DFT results

DFT-r2SCAN run on pyrochlore Ru₂Ca₂O₇, neutral O-site vacancy, Wyckoff position 8a at (0.12, 0.12, 0.12), O-rich limit finished: energy of formation with atoms fixed at their unrelaxed positions = 3.11 eV, total magnetic moment change ΔM = 0.0 Bohr magnetons
r²SCAN+rVV10 with HSE06 band edges run on SnHgAg₂Te₂S₂ (#5), N on the S site, in the growth limit that most favours this defect finished: defect formation energy at the valence band maximum (q = 0) = 3.58 eV, defect formation energy at the valence band maximum (q = -1) = 3.70 eV
AM05 run on HfAu₂BaSe₃S (#1) finished: reciprocal of the direction-averaged inverse hole effective mass = 0.513 m_e
DFT-r2SCAN run on Fe₅MnSc₂B₂ (#127) finished: average QTAIM atomic volume of Sc = 9.8 Å³, average QTAIM atomic volume of Mn = 13.3 Å³, average QTAIM atomic volume of Fe = 13.3 Å³, average QTAIM atomic volume of B = 10.1 Å³
DFT-r2SCAN run on (0 0 1)-oriented SnRuPr surface (#62), terminated by Pr over Sn finished: perpendicular relaxation of the outermost praseodymium atoms away from the slab's central plane = -0.35 angstrom
DFT-r2SCAN run on MgIr4Ge6 (I-42m), 193Ir Mössbauer spectrum finished: δ(Ir) relative to metallic Ir = -0.20 mm/s
DFT-r2SCAN run on CuAu-I ordered GaInAs₂, complex of H in an interstitial position and Si on the In site, chemically ordered alloy finished: (+2/0) transition level above the valence band = 0.11 eV
DFT-r2SCAN run on Zr2VN3 (Immm), (010) surface, 8.9 Å film finished: near-Fermi-level density of states (DOS, window half-width ≈ 0.2 eV) = 0.364 states/eV per atom, spin polarization near the Fermi level = 6.49 %, highest spin moment of any atom = 1.945 Bohr magnetons
r²SCAN+rVV10 with HSE06 band edges run on 2D heterostructure PtTeSe/ZrSe₂ (remark: this method failed a lab check: barrier for holes) finished: hole barrier from the bottom layer into the top layer = -0.298 eV
DFT-r2SCAN run on Al₃GaAs₃Sb (#156), under biaxial strain of +1.2% in the (0001) plane finished: lowest zone-centre optic mode frequency (negative when imaginary) = 47.98 1/cm
DFT-PBEsol run on FeK₂GeTe₄ (#121), uniaxial strain ∥ [001]: -1% finished: lowest zone-centre optic mode frequency (negative when imaginary) = 42.39 1/cm
DFT-r2SCAN run on Pd₂NiCo (#187) finished: theoretical density = 10.44 g/cc, decomposition energy (negative if stable) = 117 meV/atom, energy of cohesion = 4.30 eV per atom
MACE-MPA-0 (machine-learned potential) run on ThCr2Si2-type LaCo2P2 (I4/mmm) finished: lowest zone-centre optic mode frequency (negative when imaginary) = 94.77 1/cm
r²SCAN+rVV10 with HSE06 band edges run on RbAuBr4 (P21/c), O on Br's site, site 4e at 0.46 0.7 0.33 finished: photoluminescence linewidth at 300 K for recombination of a valence-band hole with the defect in charge state -1 = 0.38 eV
DFT (LDA) run on Sc3CoAl3Sn2 (P-62m), on the lattice of Sc3CoAl3Ge2 finished: near-Fermi-level density of states (DOS, window half-width ≈ 0.2 eV) = 0.281 states/eV per atom
DFT-PBEsol run on Hf3TaCN3 (Immm) (remark: without LO-TO splitting) finished: highest-frequency Γ mode without LO–TO splitting = 627 1/cm
MACE-MPA-0 (machine-learned potential) run on Au₃CoTi₄ (#123) finished: V/N = 16.1 A^3/atom
DFT-r2SCAN run on RhNi₆V₂ (#12) finished: plasma energy = 2.84 eV, Fermi velocity vF (rms) = 1.89 ×10⁵ m/s, electrical resistivity times electron MFP = 12.8 ×10⁻¹⁶ Ω m², lowest plasma frequency ωp = 2.58 eV, ωp,max = 3.20 eV, best-axis ρλ = 10.0 ×10⁻¹⁶ Ω m²
DFT-PBEsol run on Ir₃Ru₃W₂ (#6), neutral W-site vacancy (site 1 of 2), calculated in a cell of 32 atoms finished: near-Fermi-level density of states (DOS, window half-width ≈ 0.4 eV) = 0.779 states/eV per atom
DFT-r2SCAN run on IrFeMn₆ (#123) finished: slope of ln(magnetic moment) vs. ln(volume) = 0.67, incompressibility K = 123 GPa
PET-MAD-S 1.6 (machine-learned potential) run on SnNaS₂ (#166) finished: enthalpy of formation = -0.83 eV per atom
DFT-r2SCAN run on Ca₂SF₂ (#164), temp. 600 K finished: κL along a in a single 100 nm grain = 2.6 W/m·K, κL along b in a single 100 nm grain = 2.6 W/m·K, intragranular κ_lat along the c axis (grain size 100 nm) = 3.2 W/m·K
DFT-r2SCAN run on Al₃PtNi₂ (#164) finished: V/N = 12.7 A^3/atom
DFT-r2SCAN run on ZrScCSe (#164) finished: enthalpy of formation = -1.39 eV per atom